DFT results

DFT (r2SCAN) predicts that monoclinic WTiN3 (space group C2/c, monoclinic) has a crystal density of 8.30 g cm⁻³, a cohesive energy (E_coh) of 6.36 eV atom⁻¹ and a DOS at the Fermi level of 0.04 per eV per atom.

DFT (r2SCAN) gives Ca4Be3Au2N4 (space group Amm2) an E_form of -0.93 eV atom⁻¹.

DFT (r2SCAN) gives a dilute As impurity in orthorhombic cobalt monoboride (CoB) (space group Pnma, orthorhombic) (remark: it replaces B) an enthalpy of dissolution per solute atom at saturation of 3.57 eV and a volume change of the host lattice of 10.7 Å³ per solute atom.

r2SCAN with HSE06 band edges gives S on Cd's site in Cd4ZnS5 (space group R3m) (site 3a at 0 0 0.2) a no-phonon line energy for electron trapping by the defect in charge state +1 of 1.50 eV, a reorganization energy for electron capture by the q = +1 defect of 0.58 eV, an average phonon energy ⟨ħω⟩ for electron trapping at a defect of charge +1 of 22 meV, a HR factor S, lower limit (e⁻ capture, charge state +1) of 25.9, a classical energy barrier to non-radiative electron capture by the defect in charge state +1 of 0.37 eV and an emission maximum assuming radiative electron capture by a center of charge +1 of 0.92 eV.